Calculated properties

TiMoC2 [R-3m] / r2SCAN / energy above hull 109 meV/atom / cohesive energy 6.91 eV/atom / states at Fermi level 0.31 per eV per atom / unenhanced Sommerfeld coefficient 2.96 mJ/(mol K²) / density 6.85 g/cm³
In2USe3 [C2/m] / r2SCAN+rVV10 / energy above hull 110 meV/atom / cohesive energy 4.14 eV/atom / states at Fermi level 0.23 per eV per atom / unenhanced Sommerfeld coefficient 3.18 mJ/(mol K²) / density 6.71 g/cm³ / formation energy with spin-orbit coupling -0.902 eV/atom
Mg5NbRh6 [Cmmm] / r2SCAN / energy above hull 0.0 meV/atom / cohesive energy 4.56 eV/atom / states at Fermi level 0.39 per eV per atom / unenhanced Sommerfeld coefficient 11.2 mJ/(mol K²) / density 7.72 g/cm³
LaMg9Pd2 [I41/amd] / r2SCAN / energy above hull 27 meV/atom / cohesive energy 2.60 eV/atom / states at Fermi level 0.62 per eV per atom / unenhanced Sommerfeld coefficient 17.4 mJ/(mol K²) / density 3.65 g/cm³
Ba4Ni [Fdd2] / r2SCAN / energy above hull 31 meV/atom / cohesive energy 2.53 eV/atom / states at Fermi level 0.79 per eV per atom / unenhanced Sommerfeld coefficient 9.35 mJ/(mol K²) / density 3.86 g/cm³
SrIrO4 [Pbcm] / r2SCAN / energy above hull 13 meV/atom / cohesive energy 5.00 eV/atom / states at Fermi level 0.11 per eV per atom / unenhanced Sommerfeld coefficient 1.62 mJ/(mol K²) / density 7.58 g/cm³ / formation energy with spin-orbit coupling -1.641 eV/atom
Fe2CoPt3 [Cmmm] / r2SCAN / energy above hull 24 meV/atom / cohesive energy 5.47 eV/atom / states at Fermi level 0.65 per eV per atom / unenhanced Sommerfeld coefficient 9.12 mJ/(mol K²) / density 15.22 g/cm³ / formation energy with spin-orbit coupling -0.271 eV/atom
BaMgZnBi2 [P3m1] / r2SCAN+rVV10 / energy above hull 51 meV/atom / cohesive energy 2.77 eV/atom / states at Fermi level 0.005 per eV per atom / unenhanced Sommerfeld coefficient 0.060 mJ/(mol K²) / density 6.68 g/cm³ / formation energy with spin-orbit coupling -0.593 eV/atom
Mg4IrPd3 [P4/mmm] / r2SCAN / energy above hull 0.0 meV/atom / cohesive energy 3.93 eV/atom / states at Fermi level 0.24 per eV per atom / unenhanced Sommerfeld coefficient 4.64 mJ/(mol K²) / density 8.24 g/cm³ / formation energy with spin-orbit coupling -0.634 eV/atom
Sc12IrIn3 [P4/mmm] / r2SCAN / energy above hull 77 meV/atom / cohesive energy 4.30 eV/atom / states at Fermi level 0.78 per eV per atom / unenhanced Sommerfeld coefficient 29.4 mJ/(mol K²) / density 5.01 g/cm³ / formation energy with spin-orbit coupling -0.386 eV/atom
simple cubic As / r2SCAN / energy above hull 166 meV/atom / cohesive energy 2.71 eV/atom / states at Fermi level 0.39 per eV per atom / unenhanced Sommerfeld coefficient 0.93 mJ/(mol K²) / density 6.28 g/cm³ [lab value: As (R-3m): cohesive energy 285.3 kJ/mol, Sommerfeld coefficient 0.19 mJ/(mol K²) (low-temperature calorimetry); As (grey, R-3m): density 5.73 g/cm³ (293 K)]
ordered CaHf0.5Zr0.5P2 [P2/m] / r2SCAN / energy above hull 0.0 meV/atom / cohesive energy 5.19 eV/atom / states at Fermi level 0.11 per eV per atom / unenhanced Sommerfeld coefficient 1.00 mJ/(mol K²) / density 4.66 g/cm³ / formation energy with spin-orbit coupling -1.467 eV/atom